First-principles data

Calculations on marcasite-type OsAs2 with r2SCAN shifted to the HSE06 gap yield a static refractive index n(0) of 3.97, an ε_∞ of 15.8, a RI at 589 nm of 4.57, a long-wavelength refractive-index anisotropy of 0.546, a birefringence (λ = 589 nm) of 0.496 and an energy at which direct absorption first reaches 1 per micrometre of 1.60 eV.